First-principles data

- monoclinic WO2: DFT (r2SCAN) cell volume V 133.1 Å³, number of formula units Z 4
- tetragonal K2MgGeSe4 in I-42m, tetragonal: MACE-MPA-0 (machine-learned potential) cell volume V (Z = 2) 453.5 Å³
- tetragonal Yb2ScInO in P4/mmm, tetragonal: SevenNet-l3i5 (machine-learned potential) cell volume (Z = 1) 103.7 Å³, volume per atom 20.73 Å³
- Fe2Co2Ni in I4mm: EAM (force field) conventional cell volume 112.8 Å³, number of formula units Z 2
- monoclinic ordered TaAs0.5P0.5 in Pc, monoclinic: DFT (PBEsol) conventional cell volume 130.1 Å³, number of atoms in the cell 8, volume per atom 16.26 Å³
- monoclinic PdNiSi2 in P21/m, monoclinic: MACE-MPA-0 (machine-learned potential) unit cell volume (8 atoms) 107.1 Å³
- tetragonal Hf2GeAs3 in P-4m2, tetragonal: DFT-LDA conventional cell volume 106.5 Å³, number of atoms in the cell 6, volume per atom 17.75 Å³
- HeSiO2 in R-3c: DFT (r2SCAN) cell volume V (hexagonal axes) 593.8 Å³, number of atoms in the cell 48